DFT results

Crystal	Symmetry	System	Theory	Remark	Result
rock-salt BaS	-	negative charge carriers (e⁻)	HSE06 + spin-orbit coupling	-	thermopower at 600 K for a doping level of 1e+18 cm⁻³ -590 μV/K; thermopower at 600 K for a doping level of 1e+19 cm⁻³ -393 μV/K; thermopower at 600 K for a doping level of 1e+20 cm⁻³ -203 μV/K; thermopower at 600 K for a doping level of 1e+21 cm⁻³ -63 μV/K
RhAs2	P21/c	holes	r2SCAN + spin-orbit coupling	The undoped crystal's own electrons and holes change the coefficient by 10 μV/K or more up to 10¹⁹ per cm³ at 600 K and up to 10²⁰ at 900 K, and the second set's often at heavier doping and lower temperature too. Those values hang on the gap, and on giving electrons and holes the same relaxation time. r2SCAN usually makes a gap too narrow. HSE06 gives these bands a gap of 0.68 eV	thermopower at 600 K for a doping level of 1e+18 cm⁻³ 192 μV/K; thermopower at 600 K for a doping level of 1e+19 cm⁻³ 406 μV/K; thermopower at 600 K for a doping level of 1e+20 cm⁻³ 253 μV/K; thermopower at 600 K for a doping level of 1e+21 cm⁻³ 95 μV/K
InGeO3	P-31m, no. 162	holes in the valence band	HSE06 + spin-orbit coupling	-	thermopower at 600 K for a doping level of 1e+18 cm⁻³ 668 μV/K; thermopower at 600 K for a doping level of 1e+19 cm⁻³ 470 μV/K; thermopower at 600 K for a doping level of 1e+20 cm⁻³ 278 μV/K; thermopower at 600 K for a doping level of 1e+21 cm⁻³ 121 μV/K
Zn2InGaO5	P6_3/mmc, no. 194	negative charge carriers (e⁻)	HSE06 + spin-orbit coupling	-	thermopower at 600 K for a doping level of 1e+18 cm⁻³ -410 μV/K; thermopower at 600 K for a doping level of 1e+19 cm⁻³ -222 μV/K; thermopower at 600 K for a doping level of 1e+20 cm⁻³ -78 μV/K
PbZrO3	Pnma, no. 62	negative charge carriers (e⁻)	HSE06 + spin-orbit coupling	-	thermopower at 600 K for a doping level of 1e+18 cm⁻³ -496 μV/K; thermopower at 600 K for a doping level of 1e+19 cm⁻³ -302 μV/K; thermopower at 600 K for a doping level of 1e+20 cm⁻³ -148 μV/K; thermopower at 600 K for a doping level of 1e+21 cm⁻³ -70 μV/K
ZrRhP	Pnma, no. 62	negative charge carriers (e⁻)	HSE06 + spin-orbit coupling	-	thermopower at 600 K for a doping level of 1e+18 cm⁻³ -1 μV/K; thermopower at 600 K for a doping level of 1e+19 cm⁻³ -4 μV/K; thermopower at 600 K for a doping level of 1e+20 cm⁻³ -34 μV/K; thermopower at 600 K for a doping level of 1e+21 cm⁻³ -36 μV/K
ZnGaAlTe2Se2	P1	holes	r2SCAN + spin-orbit coupling	-	thermopower at 600 K for a doping level of 1e+18 cm⁻³ 578 μV/K; thermopower at 600 K for a doping level of 1e+19 cm⁻³ 383 μV/K; thermopower at 600 K for a doping level of 1e+20 cm⁻³ 206 μV/K; thermopower at 600 K for a doping level of 1e+21 cm⁻³ 96 μV/K
CaCdSn	P-62m, no. 189	negative charge carriers (e⁻)	HSE06 + spin-orbit coupling	-	thermopower at 600 K for a doping level of 1e+18 cm⁻³ -90 μV/K; thermopower at 600 K for a doping level of 1e+19 cm⁻³ -92 μV/K; thermopower at 600 K for a doping level of 1e+20 cm⁻³ -98 μV/K; thermopower at 600 K for a doping level of 1e+21 cm⁻³ -59 μV/K
Ag2In2SiSe6	Cc	holes	HSE06 + spin-orbit coupling	-	thermopower at 600 K for a doping level of 1e+18 cm⁻³ 646 μV/K; thermopower at 600 K for a doping level of 1e+19 cm⁻³ 449 μV/K; thermopower at 600 K for a doping level of 1e+20 cm⁻³ 263 μV/K; thermopower at 600 K for a doping level of 1e+21 cm⁻³ 115 μV/K
Zr2TiNi4Sb4	I-42m, no. 121	holes in the valence band	HSE06 + spin-orbit coupling	-	thermopower at 600 K for a doping level of 1e+18 cm⁻³ 578 μV/K; thermopower at 600 K for a doping level of 1e+19 cm⁻³ 416 μV/K; thermopower at 600 K for a doping level of 1e+20 cm⁻³ 223 μV/K; thermopower at 600 K for a doping level of 1e+21 cm⁻³ 100 μV/K
Y3ScO6	Cmc2_1, no. 36	holes in the valence band	HSE06 + spin-orbit coupling	-	thermopower at 600 K for a doping level of 1e+18 cm⁻³ 736 μV/K; thermopower at 600 K for a doping level of 1e+19 cm⁻³ 538 μV/K; thermopower at 600 K for a doping level of 1e+20 cm⁻³ 340 μV/K; thermopower at 600 K for a doping level of 1e+21 cm⁻³ 150 μV/K
Ag2CdGeS4	Pmn2_1, no. 31	negative charge carriers (e⁻)	r2SCAN + spin-orbit coupling	-	thermopower at 600 K for a doping level of 1e+18 cm⁻³ -362 μV/K; thermopower at 600 K for a doping level of 1e+19 cm⁻³ -178 μV/K; thermopower at 600 K for a doping level of 1e+20 cm⁻³ -58 μV/K
Ca3La4O9	R3, no. 146	negative charge carriers (e⁻)	HSE06 + spin-orbit coupling	-	thermopower at 600 K for a doping level of 1e+18 cm⁻³ -500 μV/K; thermopower at 600 K for a doping level of 1e+19 cm⁻³ -304 μV/K; thermopower at 600 K for a doping level of 1e+20 cm⁻³ -128 μV/K
Ag2BeGeSe4	I-4, no. 82	holes in the valence band	r2SCAN + spin-orbit coupling	The undoped crystal's own electrons and holes change the coefficient by 10 μV/K or more up to 10¹⁸ per cm³ at 900 K, and the second set's often at heavier doping and lower temperature too. Those values hang on the gap, and on giving electrons and holes the same relaxation time. r2SCAN usually makes a gap too narrow. HSE06 gives these bands a gap of 1.63 eV	thermopower at 600 K for a doping level of 1e+18 cm⁻³ 675 μV/K; thermopower at 600 K for a doping level of 1e+19 cm⁻³ 479 μV/K; thermopower at 600 K for a doping level of 1e+20 cm⁻³ 297 μV/K; thermopower at 600 K for a doping level of 1e+21 cm⁻³ 150 μV/K
Ti3B4	Immm, no. 71	holes in the valence band	HSE06 + spin-orbit coupling	-	thermopower at 600 K for a doping level of 1e+18 cm⁻³ -2 μV/K; thermopower at 600 K for a doping level of 1e+19 cm⁻³ -2 μV/K; thermopower at 600 K for a doping level of 1e+20 cm⁻³ -2 μV/K; thermopower at 600 K for a doping level of 1e+21 cm⁻³ -1 μV/K
PtIn6Ga2O8	Fm-3m, no. 225	holes in the valence band	HSE06 + spin-orbit coupling	-	thermopower at 600 K for a doping level of 1e+18 cm⁻³ 807 μV/K; thermopower at 600 K for a doping level of 1e+19 cm⁻³ 609 μV/K; thermopower at 600 K for a doping level of 1e+20 cm⁻³ 410 μV/K; thermopower at 600 K for a doping level of 1e+21 cm⁻³ 209 μV/K
ScVO4	Cmcm, no. 63	negative charge carriers (e⁻)	r2SCAN + spin-orbit coupling	-	thermopower at 600 K for a doping level of 1e+18 cm⁻³ -633 μV/K; thermopower at 600 K for a doping level of 1e+19 cm⁻³ -436 μV/K; thermopower at 600 K for a doping level of 1e+20 cm⁻³ -246 μV/K; thermopower at 600 K for a doping level of 1e+21 cm⁻³ -106 μV/K
Ba2ZrSe2S2	I4/mmm	holes	r2SCAN + spin-orbit coupling	The undoped crystal's own electrons and holes change the coefficient by 10 μV/K or more up to 10¹⁸ per cm³ at 600 K and up to 10¹⁹ at 900 K, and the second set's often at heavier doping and lower temperature too. Those values, of which some even have their sign reversed, hang on the gap, and on giving electrons and holes the same relaxation time. r2SCAN usually makes a gap too narrow. HSE06 gives these bands a gap of 1.03 eV	thermopower at 600 K for a doping level of 1e+18 cm⁻³ 575 μV/K; thermopower at 600 K for a doping level of 1e+19 cm⁻³ 479 μV/K; thermopower at 600 K for a doping level of 1e+20 cm⁻³ 292 μV/K; thermopower at 600 K for a doping level of 1e+21 cm⁻³ 129 μV/K
CaBi2Se4	R-3m	holes	HSE06 + spin-orbit coupling	-	thermopower at 600 K for a doping level of 1e+18 cm⁻³ 482 μV/K; thermopower at 600 K for a doping level of 1e+19 cm⁻³ 300 μV/K; thermopower at 600 K for a doping level of 1e+20 cm⁻³ 134 μV/K
C14H12CdN8S2	P-1, no. 2	negative charge carriers (e⁻)	r2SCAN + spin-orbit coupling	The electrons are so heavy that they may hop rather than move in bands, which the calculation assumes	thermopower at 600 K for a doping level of 1e+18 cm⁻³ -741 μV/K; thermopower at 600 K for a doping level of 1e+19 cm⁻³ -542 μV/K; thermopower at 600 K for a doping level of 1e+20 cm⁻³ -343 μV/K; thermopower at 600 K for a doping level of 1e+21 cm⁻³ -135 μV/K
KYHP3O10	P-1, no. 2	holes in the valence band	r2SCAN + spin-orbit coupling	The holes are so heavy that they may hop rather than move in bands, which the calculation assumes	thermopower at 600 K for a doping level of 1e+18 cm⁻³ 739 μV/K; thermopower at 600 K for a doping level of 1e+19 cm⁻³ 540 μV/K; thermopower at 600 K for a doping level of 1e+20 cm⁻³ 342 μV/K; thermopower at 600 K for a doping level of 1e+21 cm⁻³ 141 μV/K
SrWN3	P1	holes	HSE06 + spin-orbit coupling	-	thermopower at 600 K for a doping level of 1e+18 cm⁻³ 743 μV/K; thermopower at 600 K for a doping level of 1e+19 cm⁻³ 545 μV/K; thermopower at 600 K for a doping level of 1e+20 cm⁻³ 347 μV/K; thermopower at 600 K for a doping level of 1e+21 cm⁻³ 152 μV/K
SrTeO3·H2O	P2_1/c, no. 14	negative charge carriers (e⁻)	HSE06 + spin-orbit coupling	-	thermopower at 600 K for a doping level of 1e+18 cm⁻³ -683 μV/K; thermopower at 600 K for a doping level of 1e+19 cm⁻³ -485 μV/K; thermopower at 600 K for a doping level of 1e+20 cm⁻³ -290 μV/K; thermopower at 600 K for a doping level of 1e+21 cm⁻³ -116 μV/K
skutterudite RhAs3	-	holes in the valence band	r2SCAN + spin-orbit coupling	The undoped crystal's own electrons and holes change the coefficient by 10 μV/K or more up to 10¹⁸ per cm³ at 300 K, up to 10¹⁹ at 600 K and up to 10¹⁹ at 900 K, and the second set's often at heavier doping and lower temperature too. Those values hang on the gap, and on giving electrons and holes the same relaxation time. r2SCAN can close a real gap. HSE06 gives these bands a gap of 0.04 eV	thermopower at 600 K for a doping level of 1e+18 cm⁻³ 34 μV/K; thermopower at 600 K for a doping level of 1e+19 cm⁻³ 56 μV/K; thermopower at 600 K for a doping level of 1e+20 cm⁻³ 54 μV/K
sellaite (MgF2)	-	holes in the valence band	r2SCAN + spin-orbit coupling	-	thermopower at 600 K for a doping level of 1e+18 cm⁻³ 738 μV/K; thermopower at 600 K for a doping level of 1e+19 cm⁻³ 540 μV/K; thermopower at 600 K for a doping level of 1e+20 cm⁻³ 344 μV/K; thermopower at 600 K for a doping level of 1e+21 cm⁻³ 167 μV/K
TlHgAsS3	Cmce	holes	r2SCAN + spin-orbit coupling	-	thermopower at 600 K for a doping level of 1e+18 cm⁻³ 690 μV/K; thermopower at 600 K for a doping level of 1e+19 cm⁻³ 492 μV/K; thermopower at 600 K for a doping level of 1e+20 cm⁻³ 298 μV/K; thermopower at 600 K for a doping level of 1e+21 cm⁻³ 122 μV/K
AgMgInF6	P42nm	holes	HSE06 + spin-orbit coupling	-	thermopower at 600 K for a doping level of 1e+18 cm⁻³ 832 μV/K; thermopower at 600 K for a doping level of 1e+19 cm⁻³ 634 μV/K; thermopower at 600 K for a doping level of 1e+20 cm⁻³ 435 μV/K; thermopower at 600 K for a doping level of 1e+21 cm⁻³ 232 μV/K
SrGaSbO5	C2/c, no. 15	holes in the valence band	HSE06 + spin-orbit coupling	-	thermopower at 600 K for a doping level of 1e+18 cm⁻³ 771 μV/K; thermopower at 600 K for a doping level of 1e+19 cm⁻³ 572 μV/K; thermopower at 600 K for a doping level of 1e+20 cm⁻³ 374 μV/K; thermopower at 600 K for a doping level of 1e+21 cm⁻³ 174 μV/K
Ba2ZnB6O12	P-1, no. 2	holes in the valence band	r2SCAN + spin-orbit coupling	-	thermopower at 600 K for a doping level of 1e+18 cm⁻³ 698 μV/K; thermopower at 600 K for a doping level of 1e+19 cm⁻³ 500 μV/K; thermopower at 600 K for a doping level of 1e+20 cm⁻³ 300 μV/K; thermopower at 600 K for a doping level of 1e+21 cm⁻³ 92 μV/K
Ba3(BO3)As	P63/mmc	holes	HSE06 + spin-orbit coupling	-	thermopower at 600 K for a doping level of 1e+18 cm⁻³ 688 μV/K; thermopower at 600 K for a doping level of 1e+19 cm⁻³ 490 μV/K; thermopower at 600 K for a doping level of 1e+20 cm⁻³ 291 μV/K; thermopower at 600 K for a doping level of 1e+21 cm⁻³ 87 μV/K
Ag2Si2O5	Pbcn, no. 60	negative charge carriers (e⁻)	HSE06 + spin-orbit coupling	-	thermopower at 600 K for a doping level of 1e+18 cm⁻³ -522 μV/K; thermopower at 600 K for a doping level of 1e+19 cm⁻³ -326 μV/K; thermopower at 600 K for a doping level of 1e+20 cm⁻³ -145 μV/K; thermopower at 600 K for a doping level of 1e+21 cm⁻³ -41 μV/K
DyVO4	I41/amd	holes	r2SCAN + spin-orbit coupling	-	thermopower at 600 K for a doping level of 1e+18 cm⁻³ 830 μV/K; thermopower at 600 K for a doping level of 1e+19 cm⁻³ 632 μV/K; thermopower at 600 K for a doping level of 1e+20 cm⁻³ 434 μV/K; thermopower at 600 K for a doping level of 1e+21 cm⁻³ 244 μV/K